According to r2SCAN+rVV10, Ag1 Ca1 Se1 Te2 Y1 (space group Cmcm, No. 63) (temp. 300 K) has a lattice contribution to the thermal conductivity along a within one grain of size 100 nm of 1.1 W/m-K, a single-grain lattice thermal conductivity κ_l (b axis, 100 nm grain) of 0.62 W/m-K and a grain-interior phonon thermal conductivity parallel to c at 100 nm grain size of 0.82 W/m-K.